Task: estimate the r2SCAN+rVV10 result for CsO2RbSSi (C2/m, No. 12).
Answer: computed Eg 4.05 eV

Task: estimate the DFT (r2SCAN) result for CaAu2Si (Cmcm).
Answer: mean imaginary dielectric constant ε₂ due to interband transitions at wavelengths of 800 to 2500 nm 31

Task: estimate the hybrid DFT (HSE06) result for CGe2Hf3Pt3 (I-4m2, No. 119) (at the lattice parameters of Ti3Pt3Ge2C).
Answer: computed minimum direct band gap 0.867 eV

Task: estimate the hybrid DFT (HSE06) result for a (001) slab of O5Sr2W (Pnma, No. 62) (top layer Sr, then O, from the bulk band edges).
Answer: E_vac − E_VBM 5.07 eV

Q: What does DFT (r2SCAN) give for a (01-11) slab of Cu2GaSc3 (P-3m1, No. 164)?
A: The surface energy γ is 1.45 J/m^2.

Task: estimate the DFT (r2SCAN) result for AlInPb2 (P4/mmm, No. 123).
Answer: lowest zone-center optical phonon frequency (negative if imaginary) 31.07 cm^-1

Q: What does DFT (r2SCAN) give for YNi2AsN (Cmcm)?
A: The Y 4d PDOS per atom integrated over occupied states is 1.7, the normalized first moment of the occupied Y 4d projected density of states about EF is -3.14 eV, the Ni 3d PDOS per atom integrated over occupied states is 8.8, the normalized first moment of the occupied Ni 3d projected density of states about EF is -2.32 eV, the As 4s PDOS per atom integrated over occupied states is 1.6 and the normalized first moment of the occupied As 4s projected density of states about EF is -12.65 eV.

Task: estimate the r2SCAN+rVV10 result for a (001) slab of Cs4S3Te3 (P1, No. 1).
Answer: surface energy γ 0.26 J/m^2

Q: What does r2SCAN+rVV10 give for Br6ITa3Te (P3m1, No. 156)?
A: The exfoliation energy is 15.2 meV Å⁻², the per-atom exfoliation energy is 63 meV atom⁻¹, the vacuum level shift ΔE_vac across the layer is 0.72 eV, the monolayer thickness between outermost atomic centers is 3.84 Å and the monolayer strain on release from the crystal is 0.0 %.

Q: What does HSE06+BSE give for F6SnSr (P312, No. 149) (+3.6% [11-20]/[1-100] shear strain)?
A: The lowest direct exciton binding energy is 2.879 eV, the E_opt (first bright exciton) is 5.564 eV and the BSE refractive index at 589 nm is 1.483.

Task: estimate the GFN1-xTB (tight binding) result for NbPtS3Se (P3m1, No. 156) (remark: doubtful: it relaxed to a cell whose proportions differ from the given one's by over 8%).
Answer: lowest zone-center optical phonon frequency (negative if imaginary) -134.2 cm^-1

Q: What does DFT (r2SCAN) give for La3Pd2Zn9 (Immm, No. 71)?
A: The absorption cross section per unit volume of a small sphere in water from 400 to 700 nm is 20 μm²/μm³ and the absorption cross section per unit volume of a small sphere in water from 700 to 1350 nm is 4.3 μm²/μm³.